First-principles data

Sr8InBi5 [I-4]; HSE; calculated bandgap energy 0.00 eV
Zr2In [C2/m]; r²SCAN; plasma energy ħω_p 3.09 eV; √⟨v_F²⟩ 4.03 ×10⁵ m/s; ρ_0λ product 22.2 ×10⁻¹⁶ Ω m²; lowest Drude plasma frequency 2.03 eV; largest intraband plasma frequency 3.79 eV; ρ_0λ along the best axis 16.8 ×10⁻¹⁶ Ω m²